TiV2Te6 (space group P-1) by r²SCAN+rVV10 => bulk modulus 30 GPa
W<sub>3</sub>Ta (space group Pm-3n) by DFT (r2SCAN) => volume 16.7 Å³/atom